Pb2ScBiO6 (space group R-3) by HSE06 -> computed Eg 2.83 eV
francium sodium terbium bromide Fr₂NaTbBr₆ (space group Fm3̄m, No. 225) by HSE06 (remark: 4f levels left out) -> computed Eg 5.51 eV
Ca₃Fe₂O₅Br₂ (space group I4/mmm, No. 139) by HSE06 -> computed Eg 3.69 eV
SrLa₂Nb₂WO₁₂ (space group C2/c, No. 15) by HSE06 -> computed Eg 5.14 eV
potassium holmium vanadium oxide K₃HoV₂O₈ (space group P3̄m1, No. 164) by HSE06 (remark: 4f levels left out) -> computed Eg 4.98 eV
Pt2NiSi (space group Fmmm) by HSE06 -> computed Eg 0.00 eV
lithium zirconium selenide LiZrSe₂ (space group P3̄m1, No. 164) by optB88-vdW -> computed Eg 0.00 eV
orthorhombic cesium lead bromide, -2% uniaxial strain along [001] by HSE06 -> computed Eg 3.70 eV
Zr₂(AsO₄)₂(SO₄) (space group Cc, No. 9) by HSE06 -> computed Eg 6.50 eV
strontium cerium protactinium nitride Sr₃Ce₂PaN₆ (space group C2/m, No. 12) by r2SCAN -> computed Eg 0.00 eV
lanthanum gold nitride LaAuN (space group P4/nmm, No. 129) by HSE06 -> computed Eg 0.00 eV
barium strontium bismuth oxide Ba₂SrBiO₆ (space group P3̄1c, No. 163) by HSE06 -> computed Eg 0.43 eV
AuSn3Se2 (space group I4/mmm) by r2SCAN+rVV10 -> computed Eg 0.00 eV
hcp Au (space group P63/mmc), started as hcp by LDA -> computed Eg 0.00 eV; vs measured: Au (phase not stated): band gap 0 eV (a metal, no gap)
calcium tin oxide CaSn₂O₄ (space group Imma, No. 74) by HSE06 -> computed Eg 2.37 eV
tin disulfide (space group R3̄m, No. 166), -2.4% uniaxial strain along [1-100] by HSE06+D3 -> computed Eg 2.00 eV; vs measured: unstrained SnS2 (hexagonal, P-3m1): band gap 2.22 eV (300 K)